Computed values

| Crystal | Symmetry | Functional | Result |
|---|---|---|---|
| Ti3AlN | Pm-3m | PET-OMat-S (machine-learned potential) | conventional cell volume 70.40 Å³; number of formula units Z 1 |
| rhombohedral Au₃K₃As₂ | R3̄m, #166 | DFT-r2SCAN | conventional cell volume (hexagonal axes) 665.4 Å³; number of formula units Z 3 |